Mn6Si2B (P-62m) was studied in DFT (r2SCAN), where its energy above the ground-state hull equals 38 meV per atom, its E_coh equals 4.19 eV atom⁻¹, its electronic DOS g(E_F) equals 0.44 per eV per atom, its bare electronic specific heat coefficient γ equals 9.36 mJ/(mol K²) and its mass density equals 6.12 g/cm³.
Within DFT (r2SCAN), Ca2Pd4Ge3As (P-4m2) is found to have an energy above the ground-state hull of 79 meV per atom, an E_coh of 4.22 eV atom⁻¹, an electronic DOS g(E_F) of 0.45 per eV per atom, a bare electronic specific heat coefficient γ of 10.5 mJ/(mol K²) and a mass density of 6.98 g/cm³.
columbite NiNb2O6 was studied in r2SCAN+U, where its heat capacity C_v at 50 K equals 17.1 J/(mol K), its heat capacity C_v at 100 K equals 62.1 J/(mol K), its heat capacity C_v at 200 K equals 131.4 J/(mol K), its heat capacity C_v at 298 K equals 168.3 J/(mol K), its heat capacity C_v at 600 K equals 206.1 J/(mol K) and its heat capacity C_v at 1000 K equals 217.8 J/(mol K).
Ba2IrZn3Sn4 (P-4m2) was studied in DFT (r2SCAN), where its energy above the ground-state hull equals 121 meV per atom, its E_coh equals 3.27 eV atom⁻¹, its electronic DOS g(E_F) equals 0.52 per eV per atom, its bare electronic specific heat coefficient γ equals 12.2 mJ/(mol K²), its mass density equals 7.55 g/cm³ and its E_form (SOC) equals -0.403 eV atom⁻¹.
Within PBEsol+DMFT, SrNbO3 (I4/mcm) is found to have an electronic heat capacity coefficient of 4.455 mJ/(mol K²).
amorphous Ni0.57W0.43 alloy was studied in DFT (r2SCAN) (remark: a learned potential made the glass; some cells are partly ordered), where its phonon entropy at 300 K equals 3.99 k_B per atom and its E_ZPE equals 32.4 meV per atom.
Within DFT (r2SCAN), La2Ag4GaAl3 (P-4m2) is found to have an energy above the ground-state hull of 62 meV per atom, an E_coh of 3.67 eV atom⁻¹, an electronic DOS g(E_F) of 0.62 per eV per atom, a bare electronic specific heat coefficient γ of 14.5 mJ/(mol K²) and a mass density of 6.70 g/cm³.
CaAg4In2 (R-3m) was studied in DFT (r2SCAN), where its energy above the ground-state hull equals 93 meV per atom, its E_coh equals 2.78 eV atom⁻¹, its electronic DOS g(E_F) equals 0.35 per eV per atom, its bare electronic specific heat coefficient γ equals 5.81 mJ/(mol K²) and its mass density equals 7.60 g/cm³.